* Ba3Bi4In2 in C2/m: r²SCAN unit cell volume (18 atoms) 704.4 Å³
* Ga3InNSb3 in R3m: GGA-PBE unit cell volume (hexagonal axes) 617.3 Å³, number of atoms in the cell 24
* L12 AlFe3: r²SCAN unit cell volume 48.24 Å³, number of formula units Z 1, volume per atom 12.06 Å³
* AuCuTi4 in P4/mmm: r²SCAN unit cell volume 96.54 Å³, number of formula units Z 1
* AuNb2Pd in Cmmm: r²SCAN unit cell volume (Z = 2) 133.4 Å³
* NbMnNi2 in I4/mmm: AM05 unit cell volume (8 atoms) 97.85 Å³
* LiP3Si2 in Cc: r²SCAN unit cell volume (Z = 4) 452.4 Å³
* Hg3Rb2S8Sn2 in P-1: HISS+SOC unit cell volume 451.4 Å³, number of formula units Z 1, volume per atom 30.09 Å³
* Fe4N3 in P-43m: r²SCAN unit cell volume (7 atoms) 75.88 Å³
* AsIPb2 in R-3m: r²SCAN+rVV10 unit cell volume (hexagonal axes, Z = 3) 391.0 Å³
* CoSbSe in P213: r²SCAN unit cell volume 216.7 Å³, number of formula units Z 4, volume per atom 18.06 Å³
* FNbO7SbTa in Amm2: DFT-LDA unit cell volume (Z = 2) 261.8 Å³
* zinc-blende HgTe: DFT-LDA unit cell volume (Z = 4) 258.8 Å³
* In2La2Zn3 in C2/m: r²SCAN unit cell volume (Z = 2) 333.2 Å³, volume per atom 23.80 Å³
* BCaPd3 in P21/m: r²SCAN unit cell volume 155.9 Å³, number of atoms in the cell 10
* Na2Cd(SeO4)2·2H2O in P21/c: r²SCAN unit cell volume 440.8 Å³, number of formula units Z 2